Computed values

Hf2N2O [I4/mmm] by PBEsol → C33 282.1 GPa, C44 21.22 GPa, Poisson's ratio (Hill) 0.382, polycrystalline longitudinal sound velocity 5.404 km s⁻¹, transverse wave speed cT in a polycrystalline solid 2.363 km s⁻¹, elastic-constant Debye temperature TD 308.9 K
reedmergnerite (NaSi3BO8) by vdW-DF2 → C33 120 GPa, C44 58.3 GPa, C66 38.1 GPa
CsCl-type CsI by vdW-DF-cx → C33 25.1 GPa, C44 8.6 GPa, C66 8.6 GPa [observed: C44 = 6.29 GPa (CsCl type, single crystal, 298 K, adiabatic)]
La2Au6Tl [P-3m1], on the lattice of La2Au6Al by HSE06 → C33 159.0 GPa, C44 40.97 GPa, Poisson's ratio (Hill) 0.420, polycrystalline longitudinal sound velocity 3.176 km s⁻¹, transverse wave speed cT in a polycrystalline solid 1.181 km s⁻¹, elastic-constant Debye temperature TD 143.0 K
B1 NbC by vdW-DF-cx → C33 710 GPa, C44 172 GPa, C66 172 GPa [observed: C44 = 150 GPa (rock salt, single crystal)]
skutterudite IrAs3 by BLYP → C33 216 GPa, C44 72.8 GPa, C66 72.8 GPa